F-43m ScAuSn(100) on Pnnm OsAs2(101) | r2SCAN+rVV10 with HSE06 band edges | valence offset (film less substrate): 0.56 eV | conduction offset (film less substrate): -0.54 eV
Sn2ZnO5 (Cmcm) | r²SCAN | field gradient Vzz (Zn): 4.30 ×10²¹ V/m² | field gradient's asymmetry (Zn): 0.19 | quadrupole coupling size (Zn): 12.7 MHz | highest NQR line (Zn): 3.78 MHz | field gradient Vzz (Sn): -4.10 ×10²¹ V/m² | field gradient's asymmetry (Sn): 0.19
Cs2GeCl4Br2 (I4/mmm) | PET-MAD-S 1.6 (machine-learned potential) | lowest optical phonon at the zone centre (negative if imaginary): 46.33 cm⁻¹
orthorhombic Cr2Mo3O12 (Pbcn) | r2SCAN+U shifted to the HSE06 gap | refractive index at 589 nm (along a): 2.04 | refractive index at 589 nm (along b): 2.06 | refractive index at 589 nm (along c): 2.05
Sr3Ag4Sn4 (Immm) | r²SCAN | states at Fermi level with spin-orbit coupling: 0.49 per eV per atom
Ag(111) on zinc-blende BN(110) | r2SCAN+rVV10 with HSE06 band edges (remark: this method failed a lab check: a barrier's change between two metals on one substrate) | electron barrier: 1.97 eV | hole barrier: 3.82 eV
Ag2CdGeO4 (P4/nbm) | r²SCAN | formation energy: -1.0 eV/atom
junction between Cd0.8125Mg0.1875S0.8125Se0.1875 and In0.25Al0.625Ga0.125As0.8125Sb0.1875, pseudomorphic on InP(110) | HSE06 + SOC (remark: this method failed a lab check: barrier for electrons) | electron barrier from the first layer into the second: 0.712 eV
Ba2Ag3AuSb4 (P-4m2) | r2SCAN+rVV10 | field gradient Vzz (Ba): 1.39 ×10²¹ V/m² | field gradient's asymmetry (Ba): 0.18 | quadrupole coupling size (Ba): 7.94 MHz | highest NQR line (Ba): 3.99 MHz
Ni2GeF8 (C2/m) | r2SCAN+U | gap slope with pressure: 15.3 meV/GPa | calculated gap slope with log volume: -1.33 eV | calculated least direct gap slope with log volume: -1.36 eV | log moment slope with log volume: 0.02 | hydrostatic bulk modulus: 86.7 GPa
H2Cd2O3 (P-3m1) | HSE06+D3(BJ) | lowest optical phonon at the zone centre (negative if imaginary): 70.75 cm⁻¹
RhPtAl2 (Pmmm) | PBEsol | lowest optical phonon at the zone centre (negative if imaginary): 97.01 cm⁻¹